According to DFT-r2SCAN, Rb2Pt3S4 (Fmmm) has a density of 6.42 g/cm³, an energy above competing phases of -2 meV/atom and a cohesive energy of 4.23 eV/atom.

At the DFT-r2SCAN level, LiYb2ZnIn2 (#187) shows a density of 7.66 g/cm³, an energy above competing phases of 77 meV/atom, a cohesive energy of 2.40 eV/atom and a states at Fermi level of 0.87 per eV per atom.